BeGa23Nb5PO48 (P1) | r2SCAN meta-GGA | volume of the unit cell (Z = 1) 871.3 Å³ | volume per atom 11.17 Å³
Ca2PF (R-3m, No. 166) | r2SCAN meta-GGA | volume of the unit cell (hexagonal axes, 12 atoms) 250.4 Å³
Ge9Sn2Si (Cm) | PET-OMAD-S (machine-learned potential) | volume of the unit cell 583.6 Å³ | number of formula units Z 2
CaNi2PdO6 (Cmmm, No. 65) | r2SCAN+U | volume of the unit cell (20 atoms) 209.0 Å³ | volume per atom 10.45 Å³
HfTa3Ni3Al5 (Cm, No. 8) | r2SCAN meta-GGA | volume of the unit cell 349.4 Å³ | number of atoms in the cell 24 | volume per atom 14.56 Å³
cubic zinc(II) sulfide | WC | volume of the unit cell 157.9 Å³ | number of atoms in the cell 8 | volume per atom 19.74 Å³
ZrAl2Si (I4/mmm, No. 139) | DFT (PBE) | volume of the unit cell (8 atoms) 135.0 Å³
epsilon1-tricopper germanide (Pmmn, No. 59) | PET-MAD-S 1.6 (machine-learned potential) | volume of the unit cell 98.39 Å³ | number of formula units Z 2
Pt2CuIn (P4/mmm, No. 123) | MACE-MPA-0 (machine-learned potential) | volume of the unit cell 63.43 Å³ | number of formula units Z 1
Ce2Te7O17Br2 (P2/c, No. 13) | r2SCAN meta-GGA | volume of the unit cell 1016 Å³ | number of atoms in the cell 56
CsAuSe2 (P4/mbm) | MACE-MPA-0 (machine-learned potential) | volume of the unit cell (8 atoms) 281.1 Å³ | volume per atom 35.14 Å³
Ca3Hf3WN8 (R-3m, No. 166) | r2SCAN meta-GGA | volume of the unit cell (hexagonal axes, 45 atoms) 599.0 Å³
Ca2SrCl6 (P-62m, No. 189) | HSE06 hybrid DFT | volume of the unit cell 216.5 Å³ | number of atoms in the cell 9
CoCrO3 (R3c, No. 161) | r2SCAN meta-GGA | volume of the unit cell (hexagonal axes) 271.5 Å³ | number of atoms in the cell 30
alpha-Ti (P63/mmc) | mBEEF | volume of the unit cell 34.16 Å³ | number of atoms in the cell 2 | volume per atom 17.08 Å³
Pb4Sn2Mg2Te7S (P1, No. 1) | HSE06 hybrid DFT | volume of the unit cell (16 atoms) 500.1 Å³
BaSrO2 (R-3m, No. 166) | r2SCAN+rVV10 | volume of the unit cell (hexagonal axes, 12 atoms) 227.0 Å³
Cs2La2AsS2 (R-3m, No. 166) | optB86b-vdW | volume of the unit cell (hexagonal axes, Z = 6) 1583 Å³ | volume per atom 37.68 Å³
KFeAs (P4/nmm, No. 129) | DFT (PBEsol) | volume of the unit cell 152.2 Å³ | number of formula units Z 2
MgCd3S2Se2 (R3m, No. 160) | WC | volume of the unit cell (hexagonal axes) 492.6 Å³ | number of formula units Z 3
CsIrTe2 (P6_3/mmc, No. 194) | vdW-DF3-opt2 | volume of the unit cell 245.3 Å³ | number of formula units Z 2
CsTiF4 (P4/nmm, No. 129) | r2SCAN+U | volume of the unit cell 413.8 Å³ | number of atoms in the cell 24
Ti4AlN2 (Cmcm, No. 63) | r2SCAN meta-GGA | volume of the unit cell 350.3 Å³ | number of formula units Z 4
Zr4Te3Se5 (Cm, No. 8) | r2SCAN+D3(BJ) | volume of the unit cell (24 atoms) 668.0 Å³